Calculated properties

Compound & Space group & Case & Functional & Maximum distance from N to its first-shell neighbors [Å] & Mean transverse strain ε_trans [%] \\
\hline
Al2InB2N5 & Imm2 & uniaxial strain ∥ [001]: -3% & hybrid DFT (HSE06) & 2.079 & 1.005 \\